crystal	symmetry	functional	result
K<sub>2</sub>AgTaS<sub>4</sub>	Fddd, no. 70	r²SCAN+rVV10	volume of the unit cell 1729 Å³; number of formula units Z 8
Sr<sub>4</sub>V<sub>2</sub>O<sub>4</sub>(Se<sub>2</sub>O<sub>5</sub>)(SeO<sub>3</sub>)<sub>4</sub>	Fdd2, no. 43	BEEF-vdW	volume of the unit cell 4314 Å³; number of formula units Z 8; volume per atom 16.34 Å³
Fe<sub>2</sub>Ni<sub>6</sub>P	Cmmm, no. 65	DFT (LDA)	volume of the unit cell 190.4 Å³; number of atoms in the cell 18; volume per atom 10.58 Å³
RbAc2CuTeSe3	Cmcm	DFT (r2SCAN)	volume of the unit cell (32 atoms) 1084 Å³
alpha-dialuminum trisulfide	-	PET-MAD-S 1.6 (machine-learned potential)	volume of the unit cell (Z = 6) 639.9 Å³
ordered Ta<sub>1.5</sub>Nb<sub>0.5</sub>TiC<sub>3</sub>	Pm, no. 6	SevenNet-l3i5 (machine-learned potential)	volume of the unit cell 131.3 Å³; number of atoms in the cell 12; volume per atom 10.94 Å³
Ru2VN3	P-6	DFT-PBEsol	volume of the unit cell 59.33 Å³; number of atoms in the cell 6
Bi<sub>3</sub>Cu<sub>2</sub>Sb<sub>3</sub>O<sub>14</sub>	R-3m, no. 166	r²SCAN+rVV10	volume of the unit cell (hexagonal axes, Z = 3) 830.3 Å³